We ran r2SCAN+rVV10 on BaAg2SiTe2Se2 (C2) and found that its single-crystal elastic constant C11 is 62.6 GPa, its single-crystal elastic constant C12 is 28.2 GPa, its single-crystal elastic constant C13 is 30.9 GPa, its single-crystal elastic constant C22 is 41.7 GPa, its single-crystal elastic constant C23 is 33.9 GPa and its single-crystal elastic constant C33 is 64.0 GPa. When ScY4Se4 (I4/m) is calculated with r2SCAN, the E_f is -1.7 eV/atom. We ran PBEsol on thiogallate-type Al2CdSe4 and found that its m_e* is 0.18 m_0. We ran r2SCAN on VW2B2 (P4/mbm) and found that its E_f is -0.6 eV/atom. When Rh7Ni3 (P-1) is calculated with r2SCAN, the ⟨V_Bader⟩(Ni) is 10.5 Å^3 and the ⟨V_Bader⟩(Rh) is 14.0 Å^3. When GaNb2C MAX phase (P63/mmc) is calculated with vdW-DF3-opt1, the density of states within about 0.4 eV of the Fermi energy is 0.419 states/eV per atom. We ran PET-OMat-S (machine-learned potential) on silicon replacing arsenic (site 2 of 6) in GaIn6PAs6 (Cm) (on 1 of 18 sublattice sites) and found that its substitutional energy is 1.4 eV. We ran r2SCAN+U on Co3TeO6 (C2/c) and found that its n(O 2p) per atom summed over filled states is 5.1 and its mean energy of the filled oxygen 2p states measured from the valence band edge is -3.62 eV. When rock-salt SrTe (Fm-3m) is calculated with r2SCAN+rVV10, the shear modulus of elasticity is 23.3 GPa, the Young modulus is 57.8 GPa, the transverse contraction ratio is 0.24, the crystal density is 4.83 g/cm3, the incompressibility K is 36.7 GPa and the universal anisotropy factor A_U is 1.0. In experiments on SrTe (Fm-3m), the density is 4.83 g/cm³ (rock-salt) and the bulk modulus is 40 GPa. We ran PBEsol on NiTiSi (P4/nmm) (keeping the ZrNiSi lattice) and found that its phonon-limited basal-plane resistivity at room temperature is 40.48 uOhm cm, its ρ_c (phonon-limited, 300 K) is 73.56 uOhm cm, its λ is 0.257 and its electron mean free path λ (300 K) is 5.105 nm. We ran r2SCAN on IrV2Ti8 (C2/m) and found that its PDOS(E_F) of titanium 3d orbitals per eV per atom of Ti is 0.73, its PDOS(E_F) of vanadium 3d orbitals per eV per atom of V is 0.43 and its PDOS(E_F) of iridium 5d orbitals per eV per atom of Ir is 0.13. When ZnCu2SiTe2Se2 (Fmm2) is calculated with r2SCAN's bands fitted to HSE06's (with spin-orbit coupling), the SOC-included HSE06 gap of the input bands is 0.86 eV. We ran r2SCAN+rVV10 with HSE06 band edges on Cd vacancy in CdGaSbS (R3m) (in the growth that favours it most) and found that its formation energy for E_F in the middle of the band gap is 1.24 eV. When Nb2Cu3O8 (P-1) is calculated with r2SCAN, the pressure derivative of the highest mode frequency is 3.4 cm-1/GPa, the Grüneisen constant of the highest-frequency vibration is 0.41, the lowest mode gamma of vibrations at 50 cm-1 or higher is -0.6 and the bulk modulus (K) is 98 GPa. We ran HSEsol on AuYSi (P63mc) and found that its density of states within about 0.2 eV of the Fermi energy is 0.407 states/eV per atom. We ran r2SCAN on GdCeO2S (P3m1) and found that its valence band edge splitting ΔE_v between spin channels is 2.55 eV and its opposite-spin conduction band edge above the CBM is 0.21 eV. When amorphous HfSiO4 on Si is calculated with r2SCAN with hybrid band edges (remark: a learned potential made the glass; this method failed its lab check), the conduction band offset ΔE_c (positive if lower in Si) is 2.075 eV and the valence band offset ΔE_v (positive if lower in HfSiO4) is 4.368 eV. When CrSr3N4 (Pmn21) is calculated with r2SCAN, the electron effective mass along c is 1.3 m_0, the electron effective mass along [010] is 1.6 m_0 and the electron effective mass along [100] is 3.7 m_0. We ran r2SCAN+rVV10 on amorphous In59Hf24Si17 oxide (remark: a learned potential made the glass; this method failed its lab check; its conductivities tend to be low) and found that its AF thermal conductivity at 100 K is 0.391 W/m-K, its AF thermal conductivity at 150 K is 0.508 W/m-K, its AF thermal conductivity at 200 K is 0.590 W/m-K, its AF thermal conductivity at 250 K is 0.647 W/m-K, its AF thermal conductivity at 400 K is 0.737 W/m-K and its AF thermal conductivity at 500 K is 0.765 W/m-K. We ran HSE06 on TcTiLi4O6 (C2) and found that its calculated smallest direct band-gap energy E_g,dir is 3.11 eV. We ran r2SCAN on Sr2Ag3GaGe4 (P-4m2) and found that its E_f is -0.3 eV/atom. When electrons as charge carriers in Ga2Cu2TeSe3 (C2) is calculated with r2SCAN+SOC (remark: The undoped crystal's own electrons and holes change the coefficient by 10 μV/K or more up to 10¹⁸ per cm³ at 900 K, and the second set's often at heavier doping and lower temperature too. Those values hang on the gap, and on giving electrons and holes the same relaxation time. r2SCAN usually makes a gap too narrow. HSE06 gives these bands a gap of 1.22 eV), the Seebeck coefficient at 900 K and a carrier concentration of 1e+18 cm⁻³ is -257 uV/K, the Seebeck coefficient at 900 K and a carrier concentration of 1e+19 cm⁻³ is -166 uV/K and the Seebeck coefficient at 900 K and a carrier concentration of 1e+20 cm⁻³ is -93 uV/K. We ran r2SCAN on carbon at an interstitial site in Pt4Tc (I4/m) and found that its single-atom carbon binding energy in the host is -1.72 eV, its partial atomic volume of a single added C atom is 4.9 Å^3 and its total magnetic moment of the cell with one extra C atom relative to the pristine cell is 0.00 μB. When a sheet of Hf2SnSSe5 (Cm) (2 layers) is calculated with HISS, the calculated E_gap is 1.2 eV. When Sc5Au3 (P63/mcm) is calculated with r2SCAN, the number of electrons per f.u. not assigned to any atom is 0.05. We ran r2SCAN on the oxygen 1s core state in Zn3MgO4 (Pmn21) (reference: IrO2, in space group 136) and found that its core-level-to-VBM binding energy difference is 528.70 eV, its XPS chemical shift is -1.30 eV, its initial-state component of the XPS chemical shift is -2.99 eV and its relaxation contribution to the binding energy shift is 1.70 eV. When AlNa2K3F9 (P-3m1) is calculated with r2SCAN, the E_f is -3.1 eV/atom. We ran r2SCAN on Hf3CeO8 (P1) and found that its cell volume per atom is 12 Å³/atom. We ran r2SCAN on Ga4CuLa5 (P4/mmm) (remark: metallic, and in good metals electrons carry most of the heat) and found that its B/G ratio is 3.40, its longitudinal sound velocity v_L is 3.39 km/s, its transverse sound velocity is 1.56 km/s, its average elastic wave velocity v_m is 1.76 km/s, its T_Debye is 176 K and its minimum phonon thermal conductivity is 0.41 W/m-K. When NiSiSe3 (C2/m) is calculated with HSE06, the calculated E_gap is 2.0 eV. When V2HoK2RbO8 (P-3m1) is calculated with r2SCAN (remark: 4f levels left out), the calculated smallest direct band-gap energy E_g,dir is 3.91 eV. When a neutral boron vacancy defect (next to 1 As and 3 Sb) in B5PAs3Sb (R3m) (40-atom supercell, referenced to the pure elements) is calculated with r2SCAN, the formation enthalpy is 0.4 eV.